{"compound": "Rb(H2SeO3)(HSeO3)", "space_group": "P212121", "method": "AM05", "unit cell volume (Z = 4) [Å³]": 710.9}
{"compound": "strontium chromite", "space_group": "P4/mmm", "method": "r2SCAN", "volume of the unit cell (Z = 2) [Å³]": 110.9}
{"compound": "Pt5AlSi", "space_group": "P4/mmm", "method": "PBEsol", "unit cell volume [Å³]": 104.3, "number of formula units Z": 1, "volume per atom [Å³]": 14.90}
{"compound": "skutterudite BaFe4Sb12", "method": "SevenNet-0 (machine-learned potential)", "volume of the conventional unit cell (Z = 2) [Å³]": 793.1}
{"compound": "ZnGa3", "space_group": "P4/mmm", "method": "r2SCAN", "volume of the conventional unit cell (4 atoms) [Å³]": 67.67}
{"compound": "Zr3SnO8", "space_group": "I-42m", "method": "r2SCAN", "unit cell volume (Z = 2) [Å³]": 273.6}
{"compound": "HfPbO4", "space_group": "P-4m2", "method": "PET-OMat-S (machine-learned potential)", "cell volume V (6 atoms) [Å³]": 74.66}
{"compound": "zirconium(IV) carbide", "space_group": "P63/mmc", "method": "r2SCAN", "volume of the unit cell [Å³]": 55.16, "number of formula units Z": 2}
{"compound": "NaZnBi6", "space_group": "C2/m", "method": "r2SCAN", "volume of the unit cell [Å³]": 2103, "number of atoms in the cell": 64}
{"compound": "Y5BiSc2O12", "space_group": "P1", "method": "r2SCAN", "unit cell volume [Å³]": 287.9, "number of formula units Z": 1}
{"compound": "HgMg3S2Te2", "space_group": "Cm", "method": "HSE06", "cell volume [Å³]": 453.3, "number of formula units Z": 2}
{"compound": "half-Heusler LuPtSb", "space_group": "F-43m", "method": "CHGNet 0.3.0 (machine-learned potential)", "unit-cell volume [Å³]": 278.7, "number of atoms in the cell": 12}
{"compound": "Hg2Sn17", "space_group": "Fd-3m", "method": "r²SCAN+rVV10", "volume of the unit cell (Z = 8) [Å³]": 5414}
{"compound": "NaLa2TlSe3S", "space_group": "P1", "method": "r2SCAN", "volume of the conventional unit cell [Å³]": 481.9, "number of formula units Z": 2, "volume per atom [Å³]": 30.12}
{"compound": "ordered In0.75Al0.25As0.25P0.5Sb0.25", "space_group": "Ima2", "method": "PBE", "cell volume [Å³]": 891.3, "number of atoms in the cell": 32}
{"compound": "La2PtAu", "space_group": "Amm2", "method": "optB88-vdW", "volume of the unit cell [Å³]": 212.1, "number of formula units Z": 2}